Calculated properties

Pbcn W2C(010) on Pnma BaSi2O5(100) / r2SCAN+rVV10 / shortest interatomic distance across the interface 2.10 Å